Computed values

Cu2MgSiS4 [I-42m]
functional: DFT (r2SCAN)
mean electron mass: 0.30 m_e

KCaBO3 [C2/m]
functional: DFT (r2SCAN)
mean electron mass: 0.63 m_e

AlPS4 (aluminium thiophosphate) [I-4]
functional: DFT (r2SCAN)
mean electron mass: 0.88 m_e

Y2GeO5 (yttrium oxyorthogermanate) [C2/c]
functional: DFT (r2SCAN)
mean electron mass: 0.49 m_e

C8H10Ag2N6O4S [C2/c]
functional: r2SCAN+rVV10
mean electron mass: 5.80 m_e

Cr2FeAl [F-43m]
functional: DFT (r2SCAN)
mean electron mass: 1.50 m_e

CSe2 (carbon diselenide) [P42/mnm]
functional: DFT-LDA
remark: doubtful
mean electron mass: 1.39 m_e

NaGa(SeO4)2 [C2/m]
functional: DFT (r2SCAN)
mean electron mass: 0.53 m_e

Ba2Pd2TeSeO12 [C2], on the lattice of Ca2Pd2TeSeO12
functional: hybrid DFT (HSE06)
mean electron mass: 1.55 m_e

Ag2MgPdF6 [C2/m]
functional: DFT (r2SCAN)
mean electron mass: 7.90 m_e

h-magnesium monoxide
functional: DFT (r2SCAN)
mean electron mass: 0.38 m_e

SrCaNBr [R3m]
functional: DFT (r2SCAN)
mean electron mass: 0.58 m_e

RaPb5S6 [C2/m]
functional: r2SCAN+rVV10
mean electron mass: 0.26 m_e

K2DyBiS4 [P2/m]
functional: r2SCAN+rVV10
mean electron mass: 0.47 m_e

YBe2B4O8(BO3) [Pna21]
functional: DFT (r2SCAN)
mean electron mass: 1.30 m_e

C6H5NO3 [P21/m], at 1 GPa
functional: HSE06+D3(BJ)
mean electron mass: 1.90 m_e

Ca6SnO8 [Fm-3m]
functional: DFT (r2SCAN)
mean electron mass: 0.41 m_e

NaNbO3 (sodium metaniobate) [Pm-3m], at 4 GPa
functional: WC
remark: doubtful
mean electron mass: 0.38 m_e

Ba2FeNbO6 (barium ferroniobate) [P63/mmc]
functional: r2SCAN+U
mean electron mass: 1.80 m_e

RbSr2CoO4 [Cmcm]
functional: r2SCAN+U
mean electron mass: 35.00 m_e

LiHP2O6 [C2/c]
functional: DFT (r2SCAN)
mean electron mass: 0.58 m_e

C2H18CdN2O12S2 [P-1]
functional: rVV10
mean electron mass: 0.81 m_e

CuC3N7H4 [P-1]
functional: r2SCAN+rVV10
mean electron mass: 10.00 m_e

Ba2BiV2O7(PO4) [P21/c]
functional: DFT (r2SCAN)
mean electron mass: 5.10 m_e